Calculated properties

| Formula | Symmetry | Theory | Result |
|---|---|---|---|
| Mo3Sb | Pm-3n | SevenNet-0 (machine-learned potential) | cell volume 133.8 Å³; number of formula units Z 2; volume per atom 16.73 Å³ |
| Ta2VMoS8 | Pmm2 | r2SCAN+D3(BJ) | volume of the unit cell (12 atoms) 222.7 Å³; volume per atom 18.56 Å³ |
| Ti3Ir3Al2 | P4/mmm | PBEsol | unit cell volume (Z = 1) 117.1 Å³ |
| KLaTi2O6 | Fm-3m | AM05 | cell volume V (40 atoms) 470.9 Å³; volume per atom 11.77 Å³ |